Computed values

AgCuIn10S16 (P-4m2); r2SCAN shifted to the HSE06 gap; computed absorption edge offset above Eg: 1.25 eV; photon energy at which the direct absorption coefficient reaches 10 μm⁻¹: 3.01 eV; absorption coefficient at 589 nm from direct transitions: 0.86 per μm; theoretical maximum power conversion efficiency of a 0.5 μm thick solar cell from direct absorption: 16.4 %